* rock-salt LiCl (Fm-3m), +1.5% biaxial strain in the (110) plane: HSE06@PBE calculated band gap E$_{g}$ 7.56 eV; vs measured: unstrained LiCl (rock-salt, Fm-3m): band gap 9.5 eV (approximate)
* Ga$_{3}$Mg$_{4}$Lu (P4/mmm, #123): a learned potential, which relaxed it where DFT didn't volume V from ML-potential-only geometry optimization 21.39 A^3/atom, E$_{form}$ (relaxed and evaluated with an ML potential) -0.190 eV/atom, E$_{hull}$ (ML potential only, no DFT relaxation) 98 meV per atom
* Tl$_{2}$CsBr$_{2}$Cl (I4/mmm, #139): DFT (r2SCAN) mean atomic volume 39.2 A^3/atom
* MnSc$_{3}$C$_{4}$ (Immm, #71), without spin polarization: DFT (r2SCAN) crystallographic density D$_{x}$ 4.44 g/cc, cohesive energy of the solid 6.20 eV/atom, Fermi-level density of states 0.31 per eV per atom
* cubic GaN:Mg containing 30% cubic AlN (dopant concentration 10^15.7 cm⁻³, growth temperature 960 °C, anion share 1, hydrogen pressure during growth 10^−1 bar, annealing temperature 800 °C): VASP (PBEsol with hybrid band edges) (remark: hydrogen from H2 or its compound with the anion, whichever gives it the lower chemical potential) acceptor ionization energy 0.222 eV
* cubic Rb$_{2}$Se, -0.75% equibiaxial strain in (001): DFT-PBEsol (remark: doubtful) hole conductivity effective mass (directional harmonic mean) 2.284 m_e
* rhombohedral CsGeBr$_{3}$: DFT-PBE mean atomic volume 38.2 A^3/atom
* CaNi2Ge2 (I4/mmm): PET-OMAD-S (machine-learned potential) compression modulus 93 GPa